compound  symmetry  theory  result
HB4O5F3  P2_1, #4  the Bethe-Salpeter equation (on r²SCAN's bands, from G0W0's gap)  calculated energy of the lowest optically active exciton (with Eg from G0W0) 10.61 eV
TlLu2CuS4  P2/m  r²SCAN+rVV10  average volume per atom 22 Å3/atom
delafossite CuAlO2  R-3m, #166  TPSS  calculated minimum direct band gap 2.626 eV
Ce5Fe2B6  R-3m, #166  r2SCAN  crystal density 7.20 g/cm3; energy relative to competing phases -9 meV atom⁻¹; cohesion energy 5.50 eV per atom; DOS at the Fermi level 0.93 per eV per atom
Ca(OH)Cl  P63mc  optB86b-vdW  crystal density 2.45 g/cm3; energy relative to competing phases -60 meV atom⁻¹
NaBa2NCl2  P6_3/mmc, #194  r²SCAN+rVV10  formation energy from the elements -1.8 eV per atom
Li2PdAg2  R-3m, #166  phonons alone in r²SCAN, at 300 K  electron mean free path λ (300 K) 29.6 nm
3R-AgRhO2  -  r2SCAN  high-frequency dielectric constant ε∞ (r2SCAN) 10.29